Simulation summary

Formula & Symmetry & Method & Result \\
\hline
patronite VS$_4$ & C2/c & r²SCAN & mean-field transition temperature T$_{MF}$ 461 K; Curie–Weiss temperature -391 K; magnon bandwidth 423 meV; maximum magnon propagation speed 200 km/s \\
orthorhombic CaTi$_2$O$_4$ & Cmcm & r²SCAN & mean-field transition temperature T$_{MF}$ 411 K; Curie–Weiss temperature -293 K; magnon bandwidth 309 meV; maximum magnon propagation speed 98 km/s; lowest spin-wave speed c$_{min}$ 15 km/s \\
monoclinic MnCrTeO$_6$ & C2/c & r2SCAN+U & mean-field transition temperature T$_{MF}$ 160 K; Curie–Weiss temperature 160 K \\
Ca3MnBr8 & R-3m & r2SCAN+U+rVV10 & mean-field transition temperature T$_{MF}$ 1.5 K; Curie–Weiss temperature -4.6 K; magnon bandwidth 0.31 meV \\